Simulation summary

With r²SCAN+rVV10, we obtain for C12H12N4 (P2_1/c, #14) a stiffness matrix element C44 of 10.5 GPa, a stiffness matrix element C55 of 5.2 GPa, a stiffness matrix element C66 of 2.0 GPa, a stiffness matrix element C15 of -1.7 GPa, a stiffness matrix element C25 of -0.9 GPa and a stiffness matrix element C35 of 2.4 GPa.
With r²SCAN+rVV10, we obtain for half-Heusler FeTaSb (+1.6% (111) biaxial strain) a calculated Eg (direct) of 1.689 eV.
With r2SCAN, we obtain for BaBOF3 (P2_1/c, #14) a per-axis rms displacement of Ba atoms from equilibrium at 0 K of 0.038 angstrom, a per-axis rms displacement of B atoms from equilibrium at 0 K of 0.053 angstrom, a per-axis rms displacement of O atoms from equilibrium at 0 K of 0.056 angstrom and a per-axis rms displacement of F atoms from equilibrium at 0 K of 0.065 angstrom.
Calculations on NiVP (P-62m, #189) with rev-vdW-DF2 (remark: doubtful: the average over energy may be far from the value at the Fermi level itself, and can even change the other way) yield a DOS within ~0.4 eV of EF of 0.933 states/eV per atom.